Compound  Space group  Method  Result
BeZn4SSe4  R3m  hybrid DFT (HSE06)  Debye temperature from elastic constants 313.6 K
Lu3SCl7  P3m1  r²SCAN+rVV10  DOS-weighted average of E − E_VBM over occupied Cl 3p states -2.08 eV
Y2Pd3Ge5  Ibam  DFT (r2SCAN)  ⟨V_Bader⟩(Y) 16.2 Å^3; ⟨V_Bader⟩(Pd) 20.0 Å^3; ⟨V_Bader⟩(Ge) 18.5 Å^3
BAlN2  Pca21  HSE06@PBE  calculated energy gap 6.03 eV